Simulation summary

When rock-salt CaTe (Fm-3m) is calculated with PET-OMAD-S (machine-learned potential), the cell volume V is 249.1 Å³, the number of atoms in the cell is 8 and the volume per atom is 31.13 Å³.
We ran optB88-vdW on hexagonal RbLiO (P63/mmc) and found that its cell volume V is 94.85 Å³ and its number of atoms in the cell is 6.
We ran r2SCAN on orthorhombic BaCuGa2 (Cmcm) and found that its volume of the conventional unit cell is 365.4 Å³ and its number of atoms in the cell is 16.
We ran r²SCAN+rVV10 on tetragonal RbCeCuTe4 (P4/nmm) and found that its unit cell volume is 429.9 Å³ and its number of atoms in the cell is 14.
When trigonal Cu2SnF6 (P-31m) is calculated with PBE, the conventional cell volume is 121.1 Å³ and the number of formula units Z is 1.
When monoclinic Al2VO5 (C2/c) is calculated with r²SCAN+U+rVV10, the unit cell volume (Z = 4) is 292.2 Å³.
We ran r²SCAN+rVV10 on Cu2InGaS4 (I-42m) and found that its conventional cell volume is 313.4 Å³, its number of formula units Z is 2 and its volume per atom is 19.59 Å³.
We ran PBEsol on monoclinic dicesium plutonyl tetrachloride (C2/m) and found that its conventional cell volume (18 atoms) is 536.9 Å³.